Q: What does r2SCAN+rVV10 give for amorphous Al–Zr–K–B–O (20.2 at.% Al, 8.2 at.% Zr, 7 at.% K, 5.8 at.% B and 58.8 at.% O) (remark: a learned potential made the glass)?
A: The isochoric specific heat capacity from harmonic phonons at 100 K is 0.261 kJ/(kg K), the isochoric specific heat capacity from harmonic phonons at 150 K is 0.393 kJ/(kg K), the isochoric specific heat capacity from harmonic phonons at 200 K is 0.501 kJ/(kg K), the isochoric specific heat capacity from harmonic phonons at 250 K is 0.588 kJ/(kg K), the isochoric specific heat capacity from harmonic phonons at 300 K is 0.657 kJ/(kg K) and the isochoric specific heat capacity from harmonic phonons at 400 K is 0.754 kJ/(kg K).